Ac2NHTe (space group I-4m2) was studied in r²SCAN, where its calculated band gap equals 0.95 eV.
monoclinic CsAgPmCl5 (space group C2/c) was studied in r2SCAN+rVV10 shifted to the HSE06 gap, where its refractive index at long wavelengths equals 1.72, its electronic permittivity equals 2.95, its refractive index at 589 nm equals 1.75, its birefringence at long wavelengths equals 0.038, its birefringence at 589 nm equals 0.043 and its Abbe number equals 35.
Within r2SCAN+rVV10, rhombohedral MgAl2S4 (space group R-3m) (T = 600 K) is found to have a median free path (heat carriers) of 25 nm, a median speed (heat carriers) of 3.2 km/s and a median lifetime (heat carriers) of 6.0 ps.
Within r²SCAN, orthorhombic Ca(AsF6)(BF4) (space group Pnma) is found to have a hole mass (along b) of 9.0 m_e.
Within r²SCAN, trigonal NbWMo (space group P3m1) is found to have a mean Bader charge (Nb) of 0.61 e, a mean Bader charge (W) of -0.46 e and a mean Bader charge (Mo) of -0.15 e.
Within r²SCAN, tetragonal Y3Cu2Ga (space group P4/mmm) is found to have an electrons per atom (filled shells, Ga 4p) of 2.3 and a band centre from the Fermi level (filled shells, Ga 4p) of -2.00 eV.
A vacant Ag site in orthorhombic CsAgCl2 was studied in r2SCAN+rVV10 with HSE06 band edges (remark: further charges may be stable), where its transition level above valence band (0/-1) equals 1.09 eV and its transition level below conduction band (0/-1) equals 2.70 eV.
tetragonal NiIr2Zn4 (space group I4/mmm) was studied in r²SCAN, where its electrons per atom (filled shells, Ni 3d) equals 9.1, its band centre from the Fermi level (filled shells, Ni 3d) equals -1.44 eV, its electrons per atom (filled shells, Ir 5d) equals 8.6, its band centre from the Fermi level (filled shells, Ir 5d) equals -2.63 eV, its electrons per atom (filled shells, Zn 3d) equals 10 and its band centre from the Fermi level (filled shells, Zn 3d) equals -7.16 eV.
Holes in monoclinic Y2ScIn3Se6 (space group C2/m) was studied in r2SCAN with spin–orbit coupling (remark: The undoped crystal's own electrons and holes change the coefficient by 10 μV/K or more up to 10¹⁸ per cm³ at 900 K, and the second set's often at heavier doping and lower temperature too. Those values hang on the gap, and on giving electrons and holes the same relaxation time. r2SCAN usually makes a gap too narrow. HSE06 gives these bands a gap of 0.95 eV), where its Seebeck coefficient at 900 K (doping 1e+18 per cm³) equals 277 μV/K, its Seebeck coefficient at 900 K (doping 1e+19 per cm³) equals 263 μV/K and its Seebeck coefficient at 900 K (doping 1e+20 per cm³) equals 111 μV/K.
orthorhombic EuMgSi (space group Pnma) was studied in HSE, where its calculated gap of one spin equals 0.35 eV.
hexagonal TiAgZn4 (space group P6/mmm) was studied in r²SCAN, where its magnetisation equals 0.052 T and its spin polarisation at Fermi level equals 4 %.
Holes in rhombohedral MgHgTe2 (space group R3m) was studied in r2SCAN with spin–orbit coupling (remark: The undoped crystal's own electrons and holes change the coefficient by 10 μV/K or more up to 10¹⁸ per cm³ at 600 K and up to 10¹⁹ at 900 K, and the second set's often at heavier doping and lower temperature too. Those values, of which some even have their sign reversed, hang on the gap, and on giving electrons and holes the same relaxation time. r2SCAN usually makes a gap too narrow. HSE06 gives these bands a gap of 0.74 eV), where its Seebeck coefficient at 600 K (doping 1e+18 per cm³) equals 435 μV/K, its Seebeck coefficient at 600 K (doping 1e+19 per cm³) equals 338 μV/K, its Seebeck coefficient at 600 K (doping 1e+20 per cm³) equals 175 μV/K and its Seebeck coefficient at 600 K (doping 1e+21 per cm³) equals 56 μV/K.
monoclinic CaCdCl4 (space group P2/m) was studied in r2SCAN+rVV10, where its nearest neighbours (Cd–Cl) equals 2.65 Å and its nearest neighbours (Ca–Cl) equals 2.72 Å.
monoclinic Cu2ZnSiS2Te2 (space group C2) was studied in DFT-LDA (remark: doubtful: it includes the strain energy of another functional's geometry), where its formation energy equals -0.33 eV/atom.
Within r²SCAN, rhombohedral Zr8C5N3 (space group R-3m) is found to have an interband ε2 (3 eV) of 9.2 and an interband ε2 (5 eV) of 10.
Within r²SCAN, a (110)-oriented surface of monoclinic CsAlSe2 (space group C2/c) is found to have a surface energy of 0.32 J/m2.